orthorhombic AlCuNi (Imm2, orthorhombic) | DFT-LDA | density of states N(E) averaged over approximately EF ± 0.2 eV 0.446 states/eV per atom | Fermi-surface average of vF 6.412 10⁵ m/s | GH 56.15 GPa | Hill-averaged Young's modulus 152.7 GPa | Poisson's ratio (Voigt–Reuss–Hill average) 0.360 | isotropic aggregate VP 5.939 km s⁻¹
NaCdIn2 (Cmcm) | r2SCAN+rVV10 | magnetization M 0.00 μB/atom
chalcopyrite ZnSiSb2 | the study of doping limits (r2SCAN, against HSE06's band edges) | VBM-referenced Fermi energy at the hole-doping limit -0.28 eV | n-type Fermi-level pinning position below the conduction band edge 0.58 eV
Ge2C (I41/amd) | PET-OMAD-S (machine-learned potential) | formation enthalpy 0.55 eV atom⁻¹
Sr2CaPd2 (R-3) | r²SCAN | volumetric mass density 4.85 g cm⁻³ | energy relative to the most stable decomposition products -8 meV/atom | cohesive energy 3.35 eV atom⁻¹ | total density of states (TDOS) at EF 0.34 per eV per atom
rhombohedral RhMnTlSe3 (R3m, rhombohedral) | r²SCAN | volumetric mass density 7.04 g cm⁻³ | energy relative to the most stable decomposition products 30 meV/atom | cohesive energy 3.68 eV atom⁻¹
monoclinic Cr2K3O4F4 (C2, monoclinic) | r2SCAN+U | largest atomic magnetic moment 2.38 μB | saturation magnetization 0.15 T | energy advantage of parallel spin alignment over the best alternative arrangement 0.0 meV per magnetic atom
D022 Al3Ti, uniaxial [110] strain of -1% | EAM (force field) (remark: doubtful: it relaxed to a cell whose proportions differ from the given one's by over 8%) | E_strained − E_unstrained 0.819 meV/atom | uniaxial stress (+ tensile, − compressive) -1.607 GPa